Calculated properties

Crystal; Space group; observed; Theory; Result
Cs2MnAuCl6; I4/mmm; -; r2SCAN+U+rVV10; volume 27.4 Å3/atom
MgAu2F8; C2/m; -; HSE06; "calculated lowest direct bandgap 3.76 eV; calculated energy gap including spin-orbit interaction 3.63 eV; calculated lowest direct bandgap including spin-orbit interaction 3.69 eV"
Mo2N; P6_3/mmc; Mo2N (fcc, Fm-3m): density 9.46 g/cm³; r2SCAN+rVV10; "mass density 9.54 g cm⁻³; energy of cohesion 6.00 eV per atom; total DOS at the Fermi energy 0.799 per eV per atom"
Mn5Ge2Si; Cmcm; -; r2SCAN; "maximum local moment m_max 3.38 μ_B; net magnetization 1.59 T; absolute value of the spin polarization at EF 20 %; energy of the lowest non-ferromagnetic order relative to the ferromagnetic state 22 meV per magnetic atom"